DFT results

Compound	Symmetry	Functional	Result
cesium rubidium gold chloride (CsRbAuCl)	F4̄3m	HSE06	conventional cell volume (Z = 4) 598.4 Å³
PrVO3	P21/c	r²SCAN+U	unit-cell volume 240.8 Å³; number of formula units Z 4
iron dioxide	I4̄	r²SCAN+U	unit cell volume (Z = 4) 204.6 Å³
Fe₂PdNi₅ intermetallic	Pmmm	SevenNet-0 (machine-learned potential)	volume of the conventional unit cell (8 atoms) 92.92 Å³
NaCaNbBiO₆	F4̄3m	r2SCAN	unit-cell volume 565.1 Å³; number of formula units Z 4
Ti₃Sn intermetallic	Pm3̄n	r2SCAN	unit cell volume (Z = 2) 146.3 Å³
barium cobalt nickel antimonide (BaCoNiSb₂)	I4̄m2	SevenNet-0 (machine-learned potential)	conventional cell volume 236.7 Å³; number of formula units Z 2
Co2N	Pnnm	HSE06	volume of the conventional unit cell (Z = 2) 52.14 Å³
Sc2AlN3	P21/m	LDA	unit-cell volume 120.3 Å³; number of formula units Z 2
manganese aluminum germanide (Mn₂Al₃Ge)	P2₁	r2SCAN	cell volume V (Z = 2) 170.5 Å³; volume per atom 14.21 Å³
Sr₂PtTeO₆	C2/m	PBEsol	volume of the conventional unit cell 318.2 Å³; number of formula units Z 2
Li₂GeI₂Br₂	R3̄m	HSE06+D3	volume of the conventional unit cell (hexagonal axes, 21 atoms) 588.4 Å³; volume per atom 28.02 Å³
mercury iridium fluoride (HgIrF₆)	R3̄	LDA	conventional cell volume (hexagonal axes) 292.6 Å³; number of atoms in the cell 24
SbTe₄	R3̄m	rev-vdW-DF2	conventional cell volume (hexagonal axes) 481.1 Å³; number of formula units Z 3
In5Sb4As	R3m	PBE+D3(BJ)	conventional cell volume (hexagonal axes) 1021 Å³; number of formula units Z 3
Hf3C	Immm	MACE-MPA-0 (machine-learned potential)	cell volume V 144.2 Å³; number of formula units Z 2
PtRh intermetallic	P6̄m2	mBEEF	conventional cell volume 28.26 Å³; number of atoms in the cell 2; volume per atom 14.13 Å³
Y₂MnNi₂ intermetallic	Immm	r2SCAN	cell volume V (Z = 2) 188.5 Å³
FeSi₂O₅(OH)	P1̄	r²SCAN+U	unit-cell volume (Z = 2) 229.2 Å³
(H₃O)₂HfF₆	C2/c	r²SCAN+rVV10	unit cell volume 535.2 Å³; number of formula units Z 4
ordered GaP₀.₄As₀.₆	I4̄m2	PBEsol+D3(BJ)	unit cell volume 428.0 Å³; number of atoms in the cell 20
CaCu₂Al₃ intermetallic	Cmcm	r2SCAN	unit cell volume 419.5 Å³; number of atoms in the cell 24
AlRhPdZn intermetallic	Imm2	MACE-MPA-0 (machine-learned potential)	volume of the conventional unit cell 111.8 Å³; number of atoms in the cell 8; volume per atom 13.97 Å³
fcc yttrium	Fm3̄m	LDA	volume of the unit cell 117.3 Å³; number of atoms in the cell 4; volume per atom 29.34 Å³
indium(III) phosphate	I4₁/amd	r2SCAN	cell volume V 264.0 Å³; number of atoms in the cell 24
LaV2Si2C	P4/mmm	r2SCAN	unit cell volume (Z = 1) 93.54 Å³
Ca₃Ag₃AsP₂	P3	r²SCAN+D3(BJ)-ATM	cell volume V (Z = 2) 361.1 Å³
HfPd₂Cu intermetallic	P4/mmm	BEEF-vdW	volume of the unit cell 65.15 Å³; number of atoms in the cell 4; volume per atom 16.29 Å³
WMoGeSi₃	Amm2	PBE	unit cell volume 168.7 Å³; number of atoms in the cell 12; volume per atom 14.06 Å³
BiIn4SnS8	R3m	r²SCAN+rVV10	cell volume V (hexagonal axes, 42 atoms) 1071 Å³; volume per atom 25.49 Å³
m-hafnium dioxide	-	r2SCAN	volume of the conventional unit cell 137.9 Å³; number of atoms in the cell 12; volume per atom 11.49 Å³
C₂₁H₁₄N₂O₂	P1̄	r²SCAN+rVV10	unit cell volume (Z = 2) 747.2 Å³; volume per atom 9.580 Å³